## GdAuIn (P-62m)
r²SCAN results
E_above_hull: 0.0 meV/atom
atomization energy per atom: 4.10 eV per atom
density of states at the Fermi energy: 0.37 per eV per atom
γ_bare: 2.61 mJ/(mol K²)
density: 11.15 g/cc
SOC-corrected formation energy: -0.850 eV per atom

## Sr2NiRhZn6 (Fm-3m)
r²SCAN results
E_above_hull: 46 meV/atom
atomization energy per atom: 2.53 eV per atom
density of states at the Fermi energy: 0.30 per eV per atom
γ_bare: 7.1 mJ/(mol K²)
density: 5.82 g/cc

## B1 LuSe
r²SCAN results
E_above_hull: 48 meV/atom
atomization energy per atom: 5.19 eV per atom
density of states at the Fermi energy: 0.46 per eV per atom
γ_bare: 2.18 mJ/(mol K²)
density: 9.57 g/cc

## VPd15Sn4 (P4/mmm)
r²SCAN results
E_above_hull: 1 meV/atom
atomization energy per atom: 4.42 eV per atom
density of states at the Fermi energy: 0.21 per eV per atom
γ_bare: 10.0 mJ/(mol K²)
density: 11.2 g/cc
SOC-corrected formation energy: -0.450 eV per atom

## La4MgZn5 (P4/mmm)
r²SCAN results
E_above_hull: 71 meV/atom
atomization energy per atom: 2.74 eV per atom
density of states at the Fermi energy: 0.76 per eV per atom
γ_bare: 17.9 mJ/(mol K²)
density: 6.08 g/cc

## LaPd2In (Pmma)
r²SCAN results
E_above_hull: 15 meV/atom
atomization energy per atom: 4.47 eV per atom
density of states at the Fermi energy: 0.39 per eV per atom
γ_bare: 3.68 mJ/(mol K²)
density: 8.74 g/cc

## Ca3Ni8Zn (R3m)
r²SCAN results
E_above_hull: 45 meV/atom
atomization energy per atom: 3.86 eV per atom
density of states at the Fermi energy: 0.69 per eV per atom
γ_bare: 19.4 mJ/(mol K²)
density: 6.39 g/cc

## LuMnGe2 (Cmmm)
r²SCAN results
E_above_hull: 0.0 meV/atom
atomization energy per atom: 4.38 eV per atom
density of states at the Fermi energy: 0.34 per eV per atom
γ_bare: 3.20 mJ/(mol K²)
density: 8.72 g/cc